Simulation summary

## Li3LaSe3 (R-3, rhombohedral)
r2SCAN with spin–orbit coupling results
valence spin splitting: 0.00 meV
valence spin splitting coefficient α: 0.00 eV Å
conduction spin splitting: 0.00 meV
conduction spin splitting coefficient α: 0.00 eV Å

## CuAl5 (P4/mmm), Zn substituting for Al (site 1 of 3), 1 in 20
DFT (LDA) results
density of states within about 0.4 eV of the Fermi level: 0.338 states/eV per atom

## In4GaSn2 (R-3m, rhombohedral)
DFT-r2SCAN results
bulk modulus: 44 GPa

## Au4SnGeSb2 (Imma, orthorhombic), Imma order with 62% unlike pairs
DFT-HSE06 results
computed band gap: 0.00 eV

## BaZn2 (C2/c, monoclinic)
DFT-r2SCAN results
superconducting temperature at other mu star (0.10): 2.7 K
superconducting temperature at other mu star (0.16): 1.4 K

## CrUO4 (Pbcn)
r2SCAN+U results
elastic constant (C44): 68.6 GPa
elastic constant (C55): 114 GPa
elastic constant (C66): 72.4 GPa

## Ag5CuF8 (I-4, tetragonal)
DFT-r2SCAN results
mean phonon frequency (Ag): 91 cm-1
mean phonon frequency (Cu): 195 cm-1
mean phonon frequency (F): 232 cm-1

## Cs4AuCuAs2 (C2/m), -0.75% uniaxial strain along [100]
DFT-r2SCAN results
remark: without LO-TO splitting
highest zone-center phonon: 264 cm⁻¹

## LaHfSbO6 (P-31c, trigonal)
DFT-r2SCAN results
bulk modulus: 139 GPa

## SnGe (R-3m, rhombohedral), +2% biaxial strain in the (0001) plane
DFT-r2SCAN results
computed band gap: 0.00 eV

## NbPd3/4H-SiC(0001) contact
DFT-r2SCAN results
interface energy: 1.35 J/m²

## Sr2Ag (C2/m, monoclinic)
DFT-r2SCAN results
bulk modulus: 19 GPa

## Mo2NiSi2 (P4/mbm, tetragonal)
r2SCAN-L results
formation energy: -0.24 eV per atom

## Rb2B2P2O9 (P-1, triclinic)
DFT-r2SCAN results
electron mass (at 19° from the normal to the ac plane): 0.47 m_e
electron mass (at 18° from c): 0.54 m_e
electron mass (at 12° from a): 0.56 m_e

## MoO2ICl (Cc, monoclinic)
r2SCAN+rVV10 results
volume: 22.7 Å³ per atom

## Cs2GeS3 (C2/m, monoclinic)
r2SCAN+rVV10 results
mean Bader basin volume (Cs): 38.9 Å³
mean Bader basin volume (Ge): 13.3 Å³
mean Bader basin volume (S): 36.0 Å³

## KAgH2 (I-42d, tetragonal)
DFT-r2SCAN results
electron mass (in the ab plane): 0.48 m_e
electron mass (along c): 0.38 m_e

## CuAsSeTe (R-3m, rhombohedral)
PET-OMat-S+D3(BJ) (machine-learned potential) results
lowest optical phonon at the zone centre (negative if imaginary): 37.77 cm⁻¹

## Mg2NiSn2 (C2/m)
DFT-r2SCAN results
field gradient Vzz (Ni): -1.30 ×10²¹ V/m²
field gradient's asymmetry (Ni): 0.40
quadrupole coupling size (Ni): 5.10 MHz
highest NQR line (Ni): 2.62 MHz

## Zr2AlSb2 (Immm, orthorhombic)
r2SCAN+rVV10 results
formation energy: -0.57 eV per atom

## Ti3CN2 (P-3m1)
DFT-r2SCAN results
phonon-limited resistivity at 300 K: 17.2 μΩ cm

## Ti5Si4 (Pnma, orthorhombic)
DFT-r2SCAN results
magnetic moment: 0.00 μB per atom

## CsLiCdF6 (P-31c, trigonal)
PET-MAD-S 1.6 (machine-learned potential) results
bulk modulus: 24 GPa

## NiIrP6 (Pn-3, cubic), (100) surface
DFT-r2SCAN results
surface energy: 1.06 J/m²

## fluorite-type silicon dioxide
vdW-DF2 results
formation energy: -1.57 eV per atom
measured: SiO2 (cristobalite): formation enthalpy = -909.5 kJ/mol (298 K, marked uncertain)

## GaAl4P2As3 (Cm), Zn substituting for Al (site 3 of 4), 1 in 12
DFT-HSE06 results
computed widest gap near the Fermi level: 2.053 eV
computed gap between filled and empty levels: 0.000 eV

## monoclinic hafnia (P21/c, monoclinic), Lu substitutional on Hf
DFT-HSE06 results
net spin moment (charge +1): 2 μB
net spin moment (charge 0): 1 μB
net spin moment (charge -1): 0 μB

## Au4CuGa, (010)-cut slab, about 11 Å thick ({001} on the underlying tetragonal axes), with Pt for the outermost Au
DFT-HSE06 results
computed band gap: 0.00 eV

## half-Heusler ScAuSn (F-43m, cubic), Cr substitutional on Sc, in the growth that favours it most
r2SCAN with HSE06 band edges results
formation energy with Fermi level at valence band top (charge +1): 1.07 eV
formation energy with Fermi level at valence band top (charge 0): 0.84 eV
formation energy with Fermi level at valence band top (charge -1): 0.90 eV

## ZrPtAu (I4mm, tetragonal)
DFT-r2SCAN results
interband ε2 (3 eV): 14
interband ε2 (5 eV): 16

## Ag2CdSe4 (I41/a, tetragonal), at 6 GPa
DFT-r2SCAN results
lowest optical phonon at the zone centre (negative if imaginary): -33.06 cm⁻¹

## strontium chromate (I41/a, tetragonal), at 300 K
DFT-r2SCAN results
lattice thermal conductivity: 2.7 W/(m K)
isotopically pure lattice thermal conductivity: 2.7 W/(m K)
lattice thermal conductivity in 100 nm grains: 2.3 W/(m K)
lattice thermal diffusivity: 1.2 mm²/s
isochoric heat capacity: 2.22 MJ/(m³ K)
heat capacity weighted anharmonic linewidth percent of frequency: 2.5